Simulation summary

DFT (r2SCAN) predicts that BaMg2MnH8 [P-3m1] has a unit cell volume (Z = 1) of 127.1 Å³.
hybrid DFT (HSE06) predicts that Ca4Se3 [R-3m] has a unit-cell volume (hexagonal axes) of 610.8 Å³ and a number of atoms in the cell of 21.
MACE-MPA-0 (machine-learned potential) gives MoVSe4 [Cmmm, no. 65] a volume of the conventional unit cell of 258.5 Å³, a number of formula units Z of 2 and a volume per atom of 21.54 Å³.
r2SCAN+rVV10 predicts that RbLa4InTe4 [C2/m, no. 12] has a conventional cell volume of 4409 Å³, a number of formula units Z of 12 and a volume per atom of 36.74 Å³.
WC gives Ni2CoSn [F-43m, no. 216] (remark: not the ground state) a unit-cell volume of 200.5 Å³ and a number of atoms in the cell of 16.
MACE-MPA-0 (machine-learned potential) gives Sr2IrCuN2 [Pmmm] a unit cell volume (Z = 1) of 110.3 Å³.
SevenNet-0 (machine-learned potential) gives Sc2SnSb [R-3m, no. 166] (remark: doubtful: it relaxed to a cell whose proportions differ from the given one's by over 8%) a volume of the conventional unit cell (hexagonal axes, Z = 3) of 302.7 Å³.
GFN1-xTB (tight binding) gives W2Mo2S5Se3 [Pm, no. 6] a unit cell volume of 216.1 Å³ and a number of formula units Z of 1.
PBE+U gives Fe2NiAs2O8 [P21/c] a unit-cell volume of 330.5 Å³ and a number of atoms in the cell of 26.
DFT (PBE) predicts that NiCuIn [P3m1, no. 156] has a volume of the unit cell (3 atoms) of 44.12 Å³.
hybrid DFT (HSE06) gives Pd10ZnIn [C2/m, no. 12] a volume of the conventional unit cell (24 atoms) of 364.5 Å³ and a volume per atom of 15.19 Å³.
PW91 gives L12 ZrIr3 [Pm-3m, no. 221] a cell volume V (4 atoms) of 63.09 Å³.
PET-MAD-S 1.6 (machine-learned potential) gives Hf2TaV3C4 [C2, no. 5] a volume of the conventional unit cell (20 atoms) of 248.9 Å³ and a volume per atom of 12.44 Å³.
DFT (r2SCAN) predicts that C3Si [Pmma, no. 51] has a cell volume of 64.17 Å³, a number of atoms in the cell of 8 and a volume per atom of 8.021 Å³.
PET-MAD-S 1.6 (machine-learned potential) predicts that ScTiSnN [P-3m1] has a cell volume of 124.2 Å³, a number of atoms in the cell of 8 and a volume per atom of 15.53 Å³.
DFT (r2SCAN) gives InAl2NSb2 [Cm, no. 8] a unit cell volume (Z = 2) of 275.1 Å³.
PET-OMAD-S (machine-learned potential) predicts that Hg3Cu7 [C2/m, no. 12] has a volume of the unit cell of 279.2 Å³ and a number of formula units Z of 2.
AM05 gives MgHg4O5 [R3m, no. 160] a unit-cell volume (hexagonal axes) of 490.1 Å³ and a number of atoms in the cell of 30.
r2SCAN0 predicts that InPS4 [I-4, no. 82] has a unit cell volume (12 atoms) of 296.6 Å³ and a volume per atom of 24.72 Å³.
DFT (PBE) gives TaNb2N3 [Amm2] a cell volume (Z = 2) of 131.3 Å³.
AM05 predicts that CaMgRh2N2 [Fmmm, no. 69] has a unit cell volume (Z = 8) of 685.7 Å³.
DFT (PBEsol) gives In6AlGaSe8 [P-42m, no. 111] a cell volume V of 409.1 Å³ and a number of atoms in the cell of 16.
r2SCAN+SOC predicts that Mg3RhCu2 [P4/mmm, no. 123] has a volume of the unit cell of 90.41 Å³, a number of formula units Z of 1 and a volume per atom of 15.07 Å³.
SOGGA11 gives LiBaGaSb2 [I-4m2, no. 119] a unit cell volume of 281.5 Å³ and a number of formula units Z of 2.
GFN1-xTB (tight binding) predicts that ZrWSSe3 [P3m1, no. 156] (remark: doubtful: it relaxed to a cell whose proportions differ from the given one's by over 8%) has a volume of the conventional unit cell (6 atoms) of 123.1 Å³ and a volume per atom of 20.52 Å³.
DFT (r2SCAN) gives MgPt6Ag [Fm-3m, no. 225] a unit cell volume (32 atoms) of 494.2 Å³.
DFT (r2SCAN) predicts that Ir2In3 [P-3m1] has a volume of the unit cell of 97.15 Å³ and a number of atoms in the cell of 5.
DFT (PBE) predicts that CuAu-ordered GaAlN2 [P-4m2] has a unit cell volume of 45.73 Å³ and a number of formula units Z of 1.
r2SCAN+U gives NiTiSiO5 [P-1, no. 2] a conventional cell volume of 334.7 Å³, a number of formula units Z of 4 and a volume per atom of 10.46 Å³.
DFT (PBEsol) predicts that cubic tin telluride has a unit cell volume of 248.3 Å³, a number of formula units Z of 4 and a volume per atom of 31.04 Å³.
DFT (r2SCAN) predicts that CdHg4S3Te2 [Cm] has a cell volume of 588.3 Å³ and a number of formula units Z of 2.
DFT (PBEsol) predicts that InGaF6 [R-3, no. 148] has a volume of the conventional unit cell (hexagonal axes) of 319.4 Å³ and a number of formula units Z of 3.